Compound  Symmetry  Theory  Result
cubic Mg3BeS4  P-43m  BEEF-vdW  unit cell volume (8 atoms) 165.9 Å³
rhombohedral ordered ScAl0.5In0.5O3  R3  PBE  unit cell volume (hexagonal axes, 30 atoms) 339.1 Å³
rhombohedral LaNaTe2  R-3m  OFR2  unit-cell volume (hexagonal axes) 399.8 Å³; number of atoms in the cell 12
TiTaRh5Pt  Pmm2  MS-B86bl  unit-cell volume (Z = 1) 114.2 Å³; volume per atom 14.28 Å³
cubic GaRh2Li  Fm-3m  PBE  conventional cell volume 210.6 Å³; number of atoms in the cell 16
tetragonal Fe4Cs7As4Br5  P4/mmm  r2SCAN  cell volume 634.6 Å³; number of atoms in the cell 20
trigonal Zn3HgMg2S6  P3m1  PBEsol  volume of the conventional unit cell 255.1 Å³; number of formula units Z 1
rhombohedral Sn3P4  R-3m  r2SCAN+D3(BJ)-ATM  unit-cell volume (hexagonal axes, 21 atoms) 501.7 Å³; volume per atom 23.89 Å³
hexagonal Ni3La7  P6_3mc  PBEsol  cell volume V (20 atoms) 534.9 Å³
tetragonal InMn2AgTe4  I-42m  r2SCAN+rVV10  conventional cell volume 512.3 Å³; number of atoms in the cell 16
tetragonal WNbTaC3  I4mm  PBE  volume of the conventional unit cell 131.9 Å³; number of formula units Z 2
cubic InTbF6  Fm-3m  r2SCAN  unit cell volume (Z = 4) 617.9 Å³; volume per atom 19.31 Å³
rhombohedral ZnNiBa2  R3m  r2SCAN+rVV10  cell volume (hexagonal axes) 415.3 Å³; number of formula units Z 3
InGa2AlAs4  P-42m  PBEsol  conventional cell volume 192.0 Å³; number of formula units Z 1
hexagonal BiCaNa  P6_3/mmc  PBE  unit cell volume (Z = 2) 182.9 Å³
orthorhombic AuPtAgO2  Cmc2_1  r2SCAN  volume of the unit cell 2166 Å³; number of formula units Z 32; volume per atom 13.54 Å³